Simulation summary

Formula, Symmetry, Functional, Remark, Result
tetragonal F6Mg2Zn, P42/mnm, r²SCAN, -, magnetic moment 0.00 μB/formula unit
tetragonal In2Mn, P4/mmm, r2SCAN+SOC, other calculations of this phase find no net moment, net moment 3.37 μB/formula unit
triclinic InMg4O48P16V3, P-1, r2SCAN+U, the magnetic order is undecided, total spin moment per formula unit 4.00 μB
Co2NBr, P3m1, AM05, another spin order may be lower, net moment 1.13 μB/formula unit
trigonal CF2Gd2, P-3m1, HSE06, other calculations of this phase find no net moment, total spin moment 14.0 μB/formula unit
orthorhombic Au2Ga, Cmc21, r²SCAN, -, total magnetization 0.00 μB per formula unit
cubic Ba2MnO6Zr, Fm-3m, HISS, not the ground state, total magnetization per formula unit 3.0 μB
tetragonal In2MgSe4, P-42m, r²SCAN, -, net moment 0.00 μB/formula unit
Y2ScN3, C2/m, B3LYP, -, total magnetic moment per formula unit 0.00 μB
tetragonal FeMnZr2, P4/mmm, r²SCAN, -, magnetic moment 3.4 μB/formula unit
BaCdS2, Pnma, r2SCAN+rVV10, -, magnetic moment per formula unit 0.00 μB
LaCr2AlO6, R3, PBEsol+U, not the ground state, magnetic moment 6.0 μB per formula unit
Sr2NiTaO6, Fm-3m, r²SCAN, -, total spin moment 1.0 μB/formula unit
Sc2S3, R-3c, r2SCAN+rVV10, -, total spin moment 0.00 μB per formula unit
La(OH)3, P1, r2SCAN+D4, -, total spin moment 0.00 μB per formula unit
BiOsO4, Cmcm, r²SCAN, -, total magnetic moment 0.00 μB/formula unit